Calculated properties

r2SCAN+rVV10 predicts that Bi1 Ca2 K2 Sb1 (P4mm) has a formation energy of -0.92 eV/atom.
SevenNet-l3i5 (machine-learned potential) gives Au1 Ba1 Lu1 Te3 (Cmcm) a formation energy of -1.21 eV/atom.
SevenNet-l3i5 (machine-learned potential) gives FeTl12 (Im-3) a formation energy of 0.16 eV/atom.
r2SCAN+SOC predicts that ScPt2Ga4 (R-3m) has a formation energy of -0.79 eV/atom.